DFT results

r²SCAN predicts that a neutral W vacancy (V_W) (site 3 of 6) in orthorhombic ordered Ta0.5Nb0.5W7 (Cmmm) (32-atom cell, μi = μi(pure element)) has a formation energy E_f of 3.85 eV.
r²SCAN+rVV10 predicts that cubic ordered Hg0.125Cd0.875Te (F-43m) (calculated at 300 K) has a cubic-to-harmonic force ratio in percent at classical thermal displacements of 26 and a four-phonon percentage of the total scattering rate of heat-carrying phonons of 32.
r²SCAN+D3(BJ) predicts that delafossite YCuO2 (R-3m) (+2% uniaxial strain along [11-20], other dimensions held) has a wavenumber of the lowest-lying optical phonon at the Brillouin zone centre (negative if imaginary) of 125.7 1/cm, a mean high-frequency relative permittivity of 4.617 and a long-wavelength index of refraction (isotropic average) of 2.149.
r²SCAN gives the Zr-Li pair (Zr_Si–Li_i) in low quartz (silicon(IV) oxide) a (0/+) thermodynamic transition level above the valence band edge of 5.27 eV.
r²SCAN gives orthorhombic Na2IrH5 (Pnma) a conduction-band effective mass of 0.82 m_e.
r²SCAN+SOC gives NiCu (P4/nmm) a spin-only magnetisation of 0.34 T.
r²SCAN with HSE06 band edges gives an interstitial H atom (H_i) in chalcopyrite GaAs0.5P0.5 (at the chemical potential limit most favorable to the defect) a formation energy at the VBM for charge state +1 of 1.25 eV, a formation energy at the VBM for charge state 0 of 2.70 eV and a formation energy at the VBM for charge state -1 of 3.32 eV.
optB88-vdW gives Mg2CaBN3 (P63/mmc) (-1.5% biaxial strain in the (0001) plane) a cell volume per atom of 14.3 Å^3/atom.
r²SCAN+rVV10 predicts that rhombohedral Li2Sn3S4(11-23) (R-3m) (remark: perhaps lowered by a distortion) has a γ_surf of 0.17 J m⁻².
r²SCAN gives hexagonal Y3Rh2AgIn3 (P-62m) a modulus of rigidity of 32.3 GPa, an elastic modulus (E) of 86.9 GPa, a Poisson ratio (ν) of 0.35, a theoretical density of 7.85 g/cc, a B of 94.8 GPa and an A^U of 1.0.
r²SCAN gives SrCrN2 (Cmce) a largest local spin moment inside an integration sphere of 1.08 Bohr magnetons and an energy difference E_non-AM − EAM between the most stable non-altermagnetic and altermagnetic orders of -167 meV per magnetic atom.
LAK gives hexagonal Mg5Zn (P-62m) an electronic density of states near the Fermi level (within about 0.2 eV) of 0.311 states/eV per atom.
r²SCAN+rVV10 predicts that a-Ge–Sb–Te–Se (12 at.% Ge, 11 at.% Sb, 72 at.% Te and 5 at.% Se) (remark: a learned potential made the glass; its conductivities tend to be high) has a minimum thermal conductivity κ_min at 300 K from the Cahill model of 0.24 W/m-K, a high-T Cahill-Watson-Pohl minimum thermal conductivity of 0.24 W/m-K, a compressional wave velocity of 2.20 km s⁻¹ and a transverse sound speed cT of 1.20 km s⁻¹.
AM05 predicts that Pt2GeSi (Pmn21) has an electronic density of states near the Fermi level (within about 0.4 eV) of 0.255 states/eV per atom.
r²SCAN gives monoclinic BaAlBO4 (Cm) (remark: elastically unstable) a theoretical density of 4.19 g/cc.
HSE06 predicts that the F-Si pair (F_O–Si_Zr) in monoclinic zirconium oxide has a M_tot (q = +1) of 0 Bohr magnetons and a M_tot (q = -1) of 0 Bohr magnetons.
r²SCAN+rVV10 predicts that orthorhombic BaLaAgSe3 (Cmcm) has an energy separation between the two highest valence bands of 0.00 eV.
r²SCAN gives W2Co3Al (Cmmm) (-3.6% biaxial strain in the (001) plane, other dimensions held) an average nearest-neighbour interatomic distance of 2.365 Å, a shortest Al–X distance (X in the first shell) of 2.265 Å and a maximum distance from Al to its first-shell neighbors of 2.705 Å.
r²SCAN gives La2PdPtAu (P21/m) a closest Pd–Pt contact distance of 2.75 Å, a closest Pd–Au contact distance of 2.86 Å, a closest La–Pt contact distance of 2.97 Å and a closest La–Pd contact distance of 3.01 Å.
r²SCAN predicts that amorphous C61Si33H6 at 2.788 g/cm³ (remark: a learned potential made the glass) has a zero-frequency dielectric constant of 13.969.
r²SCAN gives La4NiAu3 (Pmm2) a real part of the dielectric constant at a wavelength of 633 nm of -7.1 and an imaginary part of the dielectric constant at a wavelength of 633 nm of 14.
PBEsol predicts that Li2BaZrO4 (I-42m) has a hole effective mass (harmonic mean over directions) of 1.485 m_e, a G_VRH of 28.20 GPa, a Hill-averaged Young's modulus of 75.03 GPa, a second-order elastic constant C11 of 146.3 GPa and a second-order elastic constant C12 of 55.04 GPa.
r²SCAN+rVV10 with HSE06 band edges predicts that tetragonal Pb2ZrTiO6(110) [perovskite (100)] grown on cubic InP(100) has a valence band step from InP to Pb2ZrTiO6 of -1.04 eV.
r²SCAN predicts that Ca3MgO4 (P4/mmm) has a B0 of 122 GPa.
HSE06 gives As substituting for P (site 6 of 6) in InGa2P3 (Pm) (1 in 12) a calculated largest energy gap near the Fermi level of 1.800 eV and a calculated energy gap between occupied and unoccupied states of 1.800 eV.
r²SCAN+rVV10 gives orthorhombic PbO(100)/tetragonal AgInSe2(101) a work of separation W_sep of 0.260 J m⁻², a shortest film–substrate distance of 3.02 Å and an interfacial dipole energy of -0.382 eV.
r²SCAN+D4 predicts that monoclinic CrCl3 (chromic chloride) (C2/m) has a formation energy from the elements of -1.59 eV atom⁻¹. Measurements on it find a formation enthalpy of -560 kJ/mol (monoclinic).
r²SCAN predicts that tetragonal RbIO4 (rubidium metaperiodate) (I4_1/a) (calculated at 300 K) has a phonon frequency below which 50% of the heat is carried of 35 1/cm and a phonon frequency below which 90% of the heat is carried of 88 1/cm.
HSE06+SOC gives holes in monoclinic CaBi2O4 (C2/m) a maximum S²σ/τ at 300 K of 14 ×10¹⁰ W/(m K² s), a maximum S²σ/τ at 600 K of 28 ×10¹⁰ W/(m K² s) and a maximum S²σ/τ at 900 K of 38 ×10¹⁰ W/(m K² s).
PBEsol predicts that the (110) surface of RbAlO2 (I-42d) (15.8 Å film) has a surface electron affinity χ of 1.69 eV.
r²SCAN gives cubic Mg3NiO4 (Pm-3m) a B0 of 179 GPa.
r²SCAN gives a random solid solution of BaxSr1−xCu2O2 (x = 0.625) (I4_1/amd) a cell volume per atom of 15.8 Å^3/atom.